r2SCAN, harmonic, at constant volume predicts that Nb7Zr in Im-3m, No. 229 has a r2SCAN harmonic phonon heat capacity at 298 K of 192.8 J/(mol K).
r²SCAN gives Ca2IrCdN in P4/mmm a distance to the convex hull of 5 meV atom⁻¹, a cohesive energy of 4.08 eV atom⁻¹, a DOS at the Fermi level of 0.25 per eV per atom, a bare Sommerfeld coefficient of 2.90 mJ/(mol K²), a ρ of 6.76 g/cm^3 and a formation enthalpy with spin-orbit coupling of -0.650 eV atom⁻¹.
r²SCAN predicts that AuRhZn6 in Fmmm, No. 69 has a distance to the convex hull of 85 meV atom⁻¹, a cohesive energy of 2.41 eV atom⁻¹, a DOS at the Fermi level of 0.33 per eV per atom, a bare Sommerfeld coefficient of 6.16 mJ/(mol K²), a ρ of 10.05 g/cm^3 and a formation enthalpy with spin-orbit coupling of -0.203 eV atom⁻¹.
r²SCAN predicts that Ca8InSn2 in C2/m, No. 12 has a distance to the convex hull of 63 meV atom⁻¹, a cohesive energy of 2.82 eV atom⁻¹, a DOS at the Fermi level of 0.45 per eV per atom, a bare Sommerfeld coefficient of 11.8 mJ/(mol K²), a ρ of 3.04 g/cm^3 and a formation enthalpy with spin-orbit coupling of -0.497 eV atom⁻¹.
PET-MAD, harmonic, at constant volume, on a structure that the potential relaxed and DFT didn't gives MoNPSe3 in C2/m, No. 12 a harmonic phonon heat capacity at 298 K calculated with a machine-learned potential of 124.8 J/(mol K).
GGA-PBEsol predicts that fcc copper (Cu) has a coefficient of linear expansion at 300 K averaged over the three principal axes of 14.08 ppm/°C, an average Grüneisen parameter at 300 K of 2.010, a heat capacity at 300 K under constant pressure of 24.25 J/(mol K) and a S(298.15 K) of 31.43 J/(mol K). Experimentally, Cu (Fm-3m) has a linear thermal expansion coefficient of 17 10⁻⁶/K (mean value), a Grüneisen parameter of 1.96 (derived from expansion, compressibility and heat capacity), a heat capacity of 24.1 J/(mol K) (fcc, 273 K) and a standard entropy of 33.15 J/(mol K) (298.15 K).
PBEsol+DMFT gives B2CoPd in P21/c, No. 14 a linear specific heat coefficient γ of 7.172 mJ/(mol K²).
r²SCAN gives Ge3O8Zn2 in P4332, No. 212 an isochoric heat capacity C_V at T = 50 K of 25 J/(mol K), an isochoric heat capacity C_V at T = 100 K of 82 J/(mol K), an isochoric heat capacity C_V at T = 200 K of 176 J/(mol K), an isochoric heat capacity C_V at T = 298 K of 231 J/(mol K), an isochoric heat capacity C_V at T = 600 K of 295 J/(mol K) and an isochoric heat capacity C_V at T = 1000 K of 313 J/(mol K).
r²SCAN predicts that Au2ScY3 in Pmc21, No. 26 has a distance to the convex hull of 47 meV atom⁻¹, a cohesive energy of 4.55 eV atom⁻¹, a DOS at the Fermi level of 0.87 per eV per atom, a bare Sommerfeld coefficient of 12.30 mJ/(mol K²), a ρ of 7.75 g/cm^3 and a formation enthalpy with spin-orbit coupling of -0.711 eV atom⁻¹.
PBEsol+DMFT gives BiCoS in Pmn21, No. 31 (+2.25% biaxial strain in the (010) plane) a linear specific heat coefficient γ of 2.706 mJ/(mol K²).
r²SCAN predicts that CdGe2Nd2 in P4/mbm, No. 127 has a distance to the convex hull of 0.0 meV atom⁻¹, a DOS at the Fermi level of 0.34 per eV per atom, a bare Sommerfeld coefficient of 3.95 mJ/(mol K²) and a ρ of 7.44 g/cm^3.
r²SCAN predicts that La3P4Rh4 in Immm, No. 71 has a distance to the convex hull of 16 meV atom⁻¹, a cohesive energy of 5.62 eV atom⁻¹, a DOS at the Fermi level of 0.38 per eV per atom, a bare Sommerfeld coefficient of 9.9 mJ/(mol K²) and a ρ of 7.72 g/cm^3.